Cd2SeTe (space group P-4m2)
functional: PBE
volume of the conventional unit cell (4 atoms): 132.3 Å³
volume per atom: 33.09 Å³

tungsten disilicide (space group Fm-3m, no. 225)
functional: PBE
volume of the conventional unit cell: 204.2 Å³
number of formula units Z: 4

Al2NP (space group R3m)
functional: PET-MAD-S 1.6 (machine-learned potential)
volume of the conventional unit cell (hexagonal axes, Z = 3): 178.7 Å³
volume per atom: 14.89 Å³

Sr2TiRuO6 (space group P4/mmm, no. 123)
functional: PBE
volume of the conventional unit cell: 122.8 Å³
number of formula units Z: 1